DFT results

Within r²SCAN+rVV10, a LaAlO3 (10-14) [R-3c]/InS (100) [Pnnm] stack is found to have a work of separation (WoS) of 0.57 J/m^2, a minimum atom–atom distance between film and substrate of 2.12 Å and an interface dipole Δ of -1.40 eV. ZrK2I6 (R-3) was studied in r²SCAN+rVV10, where its computed smallest direct band-gap energy Eg,dir equals 2.14 eV and its computed Eg^SOC equals 1.86 eV. Within HSE, Gd2CN2O2 (P-3m1) (using the Ho2CN2O2 cell parameters) is found to have a magnetic moment of 2.00 μB per atom. Within r²SCAN, Ca2N2Cl (C2/c) is found to have an average volume per atom of 16.9 A^3/atom. Ag2PdLa8 (C2/m) was studied in r²SCAN, where its second-order elastic constant C11 equals 57.2 GPa, its second-order elastic constant C12 equals 25.6 GPa, its second-order elastic constant C13 equals 30.0 GPa, its second-order elastic constant C22 equals 53.4 GPa, its second-order elastic constant C23 equals 32.6 GPa and its second-order elastic constant C33 equals 51.8 GPa. Ho2DyRb3O6 (C2/m) was studied in r²SCAN, where its n(O 2p) per atom summed over filled states equals 5.1 and its centre of gravity of the occupied O 2p states with respect to the top of the valence band equals -1.07 eV. Within r²SCAN, 6H-Ta2Ba4O9 (P63/m) is found to have a convex hull distance ΔE_hull of 0.0 meV per atom, a cohesive energy per atom of 6.54 eV per atom, a theoretical density of 6.59 g cm⁻³ and a formation enthalpy with spin-orbit coupling of -3.231 eV per atom. Within PBE0, CaTe2O5 (P21/c) is found to have an ε∞ of 3.27.